## Pb8Te7I2 (C2/m)
r²SCAN+rVV10 results
conventional cell volume: 1227 Å³
number of formula units Z: 2

## Ba2YInSe5 (Cmc2_1)
HSE06 results
cell volume V (36 atoms): 1093 Å³

## delafossite AgInO2
LDA results
volume of the unit cell (hexagonal axes): 172.3 Å³
number of atoms in the cell: 12

## WMo3S8 (Cm)
PBE+D3(BJ) results
cell volume (24 atoms): 414.3 Å³